FrClF4 in C2/c by DFT (r2SCAN) → rms displacement at 298 K (Fr, a) 0.204 Å, rms displacement at 298 K (Fr, b) 0.196 Å, rms displacement at 298 K (Fr, c) 0.197 Å, rms displacement at 298 K (Cl, a) 0.198 Å, rms displacement at 298 K (Cl, b) 0.195 Å, rms displacement at 298 K (Cl, c) 0.185 Å